DFT results

At the DFT (PBE) level, a palladium-on-nickel substitution (PdNi) in nickel monoaluminide [#65] (-2% equibiaxial strain parallel to (110), Pd doping level 25%) shows a density of states within about 0.4 eV of the Fermi level of 0.399 states/eV per atom.

At the DFT (PBEsol) level, a neutral Si-on-P antisite in pyrite-type SiP2 [Pa-3] (24-atom cell) shows a density of states within about 0.4 eV of the Fermi level of 0.195 states/eV per atom.

According to DFT (PBE), an antimony-on-niobium substitution (SbNb) (site 2 of 2) in Nb2FeNiS2 [#6] (doped with 12.5% antimony) (remark: doubtful) has a density of states within about 0.4 eV of the Fermi level of 0.513 states/eV per atom.

According to DFT (LDA), Cr2CN [R-3m] (spins alternating (11-20) planes) has a density of states within about 0.4 eV of the Fermi level of 0.897 states/eV per atom, a largest spin moment on one atom of 1.370 μB and an energy relative to the ferromagnetic start of 30.46 meV per Cr atom.

According to DFT (PBE), ScTaPb4 [#22] has a density of states within about 0.4 eV of the Fermi level of 0.598 states/eV per atom.

According to DFT (r2SCAN), W3ReO12 [Cm] (at 5 GPa) has a density of states within about 0.4 eV of the Fermi level of 0.116 states/eV per atom.

According to r2SCAN+D3(BJ), an arsenic-on-selenium substitution (AsSe) in 1T-titanium(IV) selenide [#164] (doped with 5.56% arsenic) has a density of states within about 0.4 eV of the Fermi level of 0.234 states/eV per atom.

According to DFT (PBEsol), ScAu [#166] has a density of states within about 0.4 eV of the Fermi level of 0.837 states/eV per atom, a shear modulus (Hill average) of 41.97 GPa, a Young's modulus (Hill average) of 112.5 GPa, an elastic constant C11 of 182.3 GPa, an elastic constant C12 of 89.67 GPa and an elastic constant C13 of 79.68 GPa.

According to SCAN, HfPdAl [#216] (remark: doubtful) has a density of states within about 0.4 eV of the Fermi level of 1.118 states/eV per atom.

At the DFT (PBE) level, Al2Ir [#123] shows a density of states within about 0.4 eV of the Fermi level of 0.321 states/eV per atom.

At the revPBE level, B2 ruthenium monoaluminide shows a density of states within about 0.4 eV of the Fermi level of 0.770 states/eV per atom.

At the WC level, AgAu [#123] shows a density of states within about 0.4 eV of the Fermi level of 0.262 states/eV per atom.

According to LAK, FeCo3Ni4B4 [Amm2] has a density of states within about 0.4 eV of the Fermi level of 0.596 states/eV per atom, a spin polarisation near the Fermi level of -48.86 % and a largest spin moment on one atom of 2.916 μB.

At the WC level, ZrV3 [Fm-3m] shows a density of states within about 0.4 eV of the Fermi level of 1.728 states/eV per atom.

According to DFT (PBEsol), a neutral P vacancy (4-fold site) in WP2 [Cmc21] (36-atom cell) has a density of states within about 0.4 eV of the Fermi level of 0.325 states/eV per atom.

At the DFT (r2SCAN) level, WSnS4 [#74] shows a density of states within about 0.4 eV of the Fermi level of 0.353 states/eV per atom.

According to r2SCAN+rVV10, TiMn2B6 [R-3m] has a density of states within about 0.4 eV of the Fermi level of 0.278 states/eV per atom, a spin polarisation near the Fermi level of 44.14 % and a largest spin moment on one atom of 3.072 μB.

At the rVV10 level, Sn3Si4C3Ge4 [#160] shows a density of states within about 0.4 eV of the Fermi level of 0.284 states/eV per atom.

According to DFT (PBEsol), fcc indium metal has a density of states within about 0.4 eV of the Fermi level of 0.474 states/eV per atom and a highest zone-centre vibration of the computed cell of 112.1 cm⁻¹.

According to BLYP, NbV [#221] has a density of states within about 0.4 eV of the Fermi level of 1.661 states/eV per atom and an energy of mixing from V and Nb in the Im-3m structure of 50.93 meV/atom.

At the DFT (PBE) level, RuIr [#123] shows a density of states within about 0.4 eV of the Fermi level of 0.972 states/eV per atom and an energy of mixing from Ir and Ru in the Fm-3m structure of -92.23 meV/atom.

According to vdW-DF-cx, a neutral Se-on-Mo antisite in TaMoS2Se2 [P3m1] (24-atom cell) has a density of states within about 0.4 eV of the Fermi level of 0.502 states/eV per atom.

At the DFT (PBEsol) level, an indium-on-zinc substitution (InZn) in CuZnO2 [#160] (doped with 25% indium) shows a density of states within about 0.4 eV of the Fermi level of 0.493 states/eV per atom.

According to DFT (r2SCAN), Zr2VB6 [#166] has a density of states within about 0.4 eV of the Fermi level of 0.252 states/eV per atom.

At the DFT (PBEsol) level, YSc3B8 [P6/mmm] shows a density of states within about 0.4 eV of the Fermi level of 0.307 states/eV per atom, a shear modulus (Hill average) of 187.4 GPa, a Young's modulus (Hill average) of 424.0 GPa, an elastic constant C11 of 472.1 GPa, an elastic constant C12 of 49.82 GPa and an elastic constant C13 of 78.96 GPa.

According to rSCAN, NiOsAl2 [P4/mmm] has a density of states within about 0.4 eV of the Fermi level of 0.261 states/eV per atom.

At the PW91 level, titanium mononitride shows a density of states within about 0.4 eV of the Fermi level of 0.404 states/eV per atom.

According to rev-vdW-DF2, Bi substituting for Te in HfZrSe3Te [P3m1] (1 in 4) has a density of states within about 0.4 eV of the Fermi level of 0.282 states/eV per atom.

At the DFT (r2SCAN) level, Li2AlZn [#216] (1/1 superlattice) shows a density of states within about 0.4 eV of the Fermi level of 0.227 states/eV per atom, a shear modulus (Hill average) of 41.94 GPa, a Young's modulus (Hill average) of 98.00 GPa, a highest zone-centre vibration of the computed cell of 406.4 cm⁻¹, a Drude plasma energy (mean over directions) of 7.250 eV and a resistivity times mean free path, ρλ (mean over directions) of 10.67 10⁻¹⁶ Ω m².

At the DFT (PBEsol) level, a zinc-on-cobalt substitution (ZnCo) in CoPtSi4 [#123] (site fraction 1/4) shows a density of states within about 0.4 eV of the Fermi level of 0.255 states/eV per atom.

At the DFT (LDA) level, WTaS4 [P-6m2] shows a density of states within about 0.4 eV of the Fermi level of 0.337 states/eV per atom.

At the DFT (PBE) level, a tantalum-on-tungsten substitution (TaW) in tungsten tetraboride [#71] (+1.5% (001) epitaxial strain, dopant fraction 1/6) shows a density of states within about 0.4 eV of the Fermi level of 0.137 states/eV per atom.